r2SCAN meta-GGA gives LaRh3Si2 in Imma a volume of the conventional unit cell (Z = 4) of 394.1 Å³.

GGA-PBEsol gives CrMoN2 in Pmma (remark: doubtful: the cells may differ in a second way, such as a distortion that only some of them made, so their differences needn't come from the stated change) a volume of the conventional unit cell (8 atoms) of 71.05 Å³.

r2SCAN+rVV10 gives Li2BiTaO6 in Pc a volume of the conventional unit cell of 435.6 Å³ and a number of formula units Z of 4.

r2SCAN meta-GGA gives MnPdCu2 in P4/mmm a volume of the conventional unit cell of 52.88 Å³, a number of formula units Z of 1 and a volume per atom of 13.22 Å³.

rev-vdW-DF2 gives Al2Ga4Te3S3 in Cm a volume of the conventional unit cell of 616.7 Å³ and a number of atoms in the cell of 24.

r2SCAN meta-GGA predicts that δ-Sb2Te has a volume of the conventional unit cell of 297.2 Å³ and a number of formula units Z of 3.

r2SCAN meta-GGA gives delta3-molybdenum mononitride a volume of the conventional unit cell (Z = 8) of 160.6 Å³ and a volume per atom of 10.04 Å³.

r2SCAN meta-GGA gives RbPd2O3 in R-3m a volume of the conventional unit cell (hexagonal axes) of 632.5 Å³ and a number of atoms in the cell of 36.

r2SCAN meta-GGA gives NaBiS2 (sodium bismuth sulfide) in R-3m a volume of the conventional unit cell (hexagonal axes) of 286.7 Å³, a number of atoms in the cell of 12 and a volume per atom of 23.90 Å³.

r2SCAN meta-GGA gives ZrNb3V8B8C4 in Cmmm a volume of the conventional unit cell of 481.9 Å³ and a number of atoms in the cell of 48.

MACE-MPA-0 (machine-learned potential) gives ordered Sr3Si0.25Ge0.75O in Pm a volume of the conventional unit cell of 516.1 Å³ and a number of atoms in the cell of 20.

PET-OMat-S+D3(BJ) (machine-learned potential) gives ScAlN2 in P3m1 a volume of the conventional unit cell of 49.20 Å³, a number of formula units Z of 1 and a volume per atom of 12.30 Å³.